compound; space group; system; functional; mean linear thermal expansion from 300 K to 1200 K in dynamics under a universal potential [10⁻⁶/K]; largest less least expansion among the cell's axes, from 300 K to 1200 K, in dynamics under a universal potential [10⁻⁶/K]
Zr7B10N2; R-3m; temperature: 1200; PET-MAD; 8.4; 0.8